DFT results

r2SCAN run on Y3Pt5Cu2 [P4/mbm] finished: width of the hyperbolic region = 0.00 eV, average interband dielectric loss factor ε″ over the 800–2500 nm band = 46
r2SCAN run on Ag2HfTeO6 [Fm-3m] finished: G = 95.7 GPa, Young's modulus (Y) = 246 GPa, Poisson's ratio = 0.29, crystallographic density Dx = 8.22 g/cc, bulk modulus under hydrostatic loading = 193 GPa, universal anisotropy factor AU = 0.70
HSE06 run on nickel(II) titanate [R3] finished: maximum atom-resolved spin moment = 1.707 μ_B; vs experiment: NiTiO3 (R-3): ordered moment = 2.3 μB (for Ni, neutron diffraction)
MPB, on r2SCAN with the gap of HSE06 run on OsBeGe [I4mm] finished: minimum pitch between two waveguides at 1550 nm = 835 nm